- rhombohedral CuCmO2 [R-3m, rhombohedral], temperature: 300, grain: 50: Boltzmann equation in r²SCAN+U (remark: without scattering by spins) directionally averaged κ_L at room temperature (BTE, r2SCAN+U) 4.76 W/mK, r2SCAN+U BTE phonon thermal conductivity κ_ph in the direction of poorest heat conduction at room temperature 4.69 W/mK, r2SCAN+U Boltzmann-transport phonon thermal conductivity anisotropy factor (highest/lowest direction) at room temperature 1.02, r2SCAN+U direction-averaged lattice thermal conductivity κ_L for 50 nm grains at room temperature 3.2 W/mK